Calculated properties

[the bands' velocities (r2SCAN, with PBEsol's spin-orbit correction)] Au1 Hf1 (P4/nmm, No. 129): unscreened free-carrier plasma energy (r2SCAN meta-GGA, any SOC correction included) = 4.30 eV